| compound | space group | functional | result |
|---|---|---|---|
| triclinic Ag2AlCdGaS8Zn3 | P1 | r²SCAN | volume of the conventional unit cell 338.8 Å³; number of atoms in the cell 16; volume per atom 21.17 Å³ |
| orthorhombic AsSbSeTe2 | Imm2 | PET-MAD-S 1.6 (machine-learned potential) | unit cell volume (20 atoms) 569.0 Å³ |
| rhombohedral F7In2RbZn2 | R32 | r²SCAN | volume of the unit cell (hexagonal axes) 707.8 Å³; number of formula units Z 3 |
| rhombohedral Ba3O9Sc2Y2 | R-3 | GGA-PBE | unit cell volume (hexagonal axes, Z = 3) 760.8 Å³ |